First-principles data

At the DFT-r2SCAN level, Gd3AlS6 (Cmc21) (remark: the magnetic order is undecided) shows a total spin moment of 0.00 μB/formula unit.
According to DFT-r2SCAN, Sm4IrGa12 (No. 229) (remark: 4f moments left out) has a total spin moment of 0.00 μB/formula unit.